First-principles data

KCu2Mg2V3O12 (C2/c) was studied in r2SCAN+U, where its Néel temperature equals 2.7 K, its mean-field critical temperature equals 27 K, its Weiss temperature θW equals -27 K, its spin wave (SW) bandwidth WSW equals 9.1 meV, its max. magnon speed equals 4.0 km s⁻¹ and its spin-wave velocity along the slowest direction equals 0.82 km s⁻¹.
MnTaO4 (P2/c) was studied in r2SCAN+U, where its Néel temperature equals 37 K, its mean-field critical temperature equals 64 K, its Weiss temperature θW equals -37 K, its spin wave (SW) bandwidth WSW equals 10 meV, its max. magnon speed equals 3.2 km s⁻¹ and its spin-wave velocity along the slowest direction equals 1.7 km s⁻¹.